First-principles data

[self-consistent phonons (a learned potential corrected by r²SCAN, on DFT's structure as the potential relaxed it when warm)] Y3InO (Pm-3m), temperature: 300: minimum static SCPH frequency in the supercell at room temperature with a machine-learned potential corrected to r2SCAN = 50 cm-1, static-limit frequency of the lowest-lying mode that doubles the unit cell, from SCPH at room temperature with a machine-learned potential corrected to the r2SCAN level = 54 cm-1, static-limit frequency of the softest q = 0 optical phonon at room temperature from SCPH with a machine-learned force field corrected to r²SCAN = 112 cm-1, σ^A (300 K, SCPH, r²SCAN-corrected MLIP, incl. zero-point motion) = 0.17, mean atomic volume at room temperature by SCPH with an r²SCAN-corrected machine-learned force field = 22.01 A^3/atom, F_vib(300 K, SCPH, r2SCAN-corrected MLIP) = -23.3 meV per atom
[WC] Pb6CdSTe6 (R3m) (remark: doubtful: it includes the strain energy of another functional's geometry): formation enthalpy = -0.4 eV per atom
[r²SCAN with spin–orbit coupling] La2Co2Sn (C2/c): μ_orb of La (spins ∥ b) = -0.001 μB, μ_orb of Co (spins ∥ b) = 0.085 μB
[r²SCAN with HSE06 band edges] 4H-SiC(0001) contacted by VCoSi (remark: this method failed its lab check): Schottky barrier Φn = 1.16 eV, Schottky barrier Φp = 1.98 eV
[r²SCAN] IrPtZn4Si2 (P-6m2): interband imaginary permittivity ε″ at 3 eV = 16, interband imaginary permittivity ε″ at 5 eV = 10
[r²SCAN] Zr2Pt2Au (P4/mbm): Zr 4d electron count per atom (filled states) = 3.0, occupied Zr 4d band center relative to the Fermi level = -3.01 eV, Pt 5d electron count per atom (filled states) = 8.9, occupied Pt 5d band center relative to the Fermi level = -4.08 eV, Au 5d electron count per atom (filled states) = 9.6, occupied Au 5d band center relative to the Fermi level = -4.58 eV
[HISS+SOC] Hf2PdNi3Al2 (P-4m2): calculated bandgap = 0.0 eV
[r²SCAN+rVV10] (001)-oriented Cu16Mg8RhGe7Te32 surface (I-42m): surface energy σ = 0.6 J/m²
[r²SCAN with spin–orbit coupling] La2CuSbS5 (Ima2): a-axis Seebeck coefficient αa (undoped, T = 900 K) = -594 μV/K, intrinsic b-axis thermopower at 900 K = -382 μV/K, Sc (undoped, 900 K) = 58 μV/K
[r²SCAN] Ta4CrMn (P4/mmm): maximum ρλ over the transport axes = 17.4 ×10⁻¹⁶ Ω m², charge-current spin polarization Pj = -5 %
[r²SCAN] glaserite-type K3YbV2O8: calculated minimum direct band gap = 1.06 eV, calculated SOC-corrected band gap = 0.73 eV
[r²SCAN with HSE06 band edges] SiGe(001) contacted by Sr5Ge3: Schottky barrier Φn = 0.28 eV, Schottky barrier Φp = 0.76 eV
[r²SCAN] Y4RuCd (F-43m): high-frequency edge of the phonon DOS = 188 cm-1, mean vibrational frequency = 108 cm-1, Debye temperature θD from the average phonon frequency = 208 K, max. phononic bandgap width = 8 cm-1, zero-point energy = 20.1 meV per atom, constant-volume specific heat capacity at 298 K = 0.256 J/(g K)
[r²SCAN+rVV10 with HSE06 band edges] single-layer GaSe/Ti(10-10) interface (remark: the sheet didn't stay whole; this method failed a lab check: a barrier's change between two contacts, against spectra): Schottky barrier Φn = 1.93 eV, Schottky barrier Φp = 1.06 eV
[r²SCAN with HSE06 band edges] RbBiCr4O14 (P21/c), Rb vacancy (remark: further charges may be stable): (+1/−1) level relative to the valence band maximum = 0.86 eV, (+1/−1) level's depth below the conduction band minimum = 2.57 eV
[r²SCAN] Y3HgCd3Ga2 (P-62m): interband imaginary permittivity ε″ at 3 eV = 12, interband imaginary permittivity ε″ at 5 eV = 7.3